{"formula": "NaIn₃P₂Se₂", "sg": "P4̄m2", "xc": "OFR2", "volume of the conventional unit cell (8 atoms) [Å³]": 221.3, "volume per atom [Å³]": 27.66}
{"formula": "Lu₂Zn₃Si", "sg": "Fmmm", "xc": "DFT (r2SCAN)", "volume of the unit cell (Z = 8) [Å³]": 873.0}
{"formula": "YC₂", "sg": "P6/mmm", "xc": "DFT-PBEsol", "volume of the unit cell (3 atoms) [Å³]": 28.96}
{"formula": "FeCoB₂", "sg": "Pmn2₁", "xc": "PET-OMat-S (machine-learned potential)", "conventional cell volume (8 atoms) [Å³]": 62.90}
{"formula": "Sr₂Fe₂OSe₂F₂", "sg": "I4/mmm", "xc": "DFT (r2SCAN)", "unit cell volume [Å³]": 310.5, "number of formula units Z": 2}
{"formula": "Fe3Al", "sg": "Fm-3m", "xc": "EAM (force field)", "cell volume (Z = 4) [Å³]": 200.6}
{"formula": "MgCu2-type SrPt₂", "xc": "DFT (r2SCAN)", "cell volume V (24 atoms) [Å³]": 478.3}
{"formula": "Al₄Se₃S", "sg": "P3m1", "xc": "PBEsol+D3", "cell volume [Å³]": 188.3, "number of formula units Z": 1}